{"compound": "Co1 Pa1 Pb2 S5", "space_group": "Cmc2₁", "method": "r2SCAN", "sizes of spin moments (with spin-orbit coupling, Co) [μB]": 1.93}